- BaU₂Te₅ (I4/mcm, tetragonal): r²SCAN+rVV10 closest U–Te contact distance 3.08 Å, closest Ba–Te contact distance 3.62 Å
- WTe3O12 (P-1): r²SCAN closest W–O contact distance 1.89 Å, closest Te–O contact distance 1.90 Å
- Sc(NO₃)₂(OH)·3H₂O (P1̄, triclinic): r²SCAN+rVV10 closest H–O contact distance 0.97 Å, closest N–O contact distance 1.21 Å, closest Sc–O contact distance 2.06 Å
- BaSrLa2 (P4mm): r²SCAN smallest lanthanum–lanthanum separation d_min 3.69 Å, smallest barium–barium separation d_min 3.97 Å, smallest strontium–strontium separation d_min 3.97 Å
- RbUOSe₂ (P2₁/m, monoclinic): r²SCAN+rVV10 closest U–O contact distance 1.83 Å, closest Rb–O contact distance 2.80 Å, closest U–Se contact distance 2.80 Å
- Ca₆Rh₂N (P2₁/c, monoclinic): r²SCAN closest Ca–N contact distance 2.38 Å, closest Ca–Rh contact distance 2.82 Å
- MnRh₆Zn (P4/mmm, tetragonal): r²SCAN closest Mn–Rh contact distance 2.68 Å, smallest rhodium–rhodium separation d_min 2.68 Å, closest Rh–Zn contact distance 2.69 Å
- NbCoNi₂ (Amm2, orthorhombic): r²SCAN smallest nickel–nickel separation d_min 2.46 Å, smallest cobalt–cobalt separation d_min 2.47 Å, closest Co–Ni contact distance 2.47 Å, closest Nb–Co contact distance 2.55 Å, closest Nb–Ni contact distance 2.55 Å